Simulation summary

[DFT-r2SCAN] LiGaAl2As2Se2 in #26: volume of the unit cell = 737.0 Å³, number of formula units Z = 4, volume per atom = 23.03 Å³
[DFT-PBEsol] rock-salt TiN in #225: volume of the unit cell = 74.31 Å³, number of formula units Z = 4
[DFT-r2SCAN] CaSnBi2O8 in #44: volume of the conventional unit cell = 662.7 Å³, number of atoms in the cell = 48, volume per atom = 13.81 Å³
[EAM (force field)] Ni2PtPd in #47: conventional cell volume = 51.08 Å³, number of formula units Z = 1
[MACE-MPA-0 (machine-learned potential)] Sr3ZnO4 in #65: unit-cell volume (Z = 2) = 257.3 Å³
[Stillinger-Weber (force field)] zinc-blende ZnSe in #216: volume of the unit cell (Z = 4) = 182.2 Å³
[DFT-HSE06] alpha-RbAlF4 in #127: unit cell volume (Z = 2) = 169.2 Å³
[PET-MAD-S 1.6 (machine-learned potential)] Ba2SrWO6 in C2/m: cell volume V (20 atoms) = 316.7 Å³